Simulation summary

Task: estimate the r²SCAN+rVV10 result for Nb3AtBr7 (P3m1).
Answer: unit-cell volume 312.6 Å³ and number of formula units Z 1

Task: estimate the r²SCAN result for AlZr3B (Pm-3m).
Answer: unit-cell volume 98.13 Å³ and number of atoms in the cell 5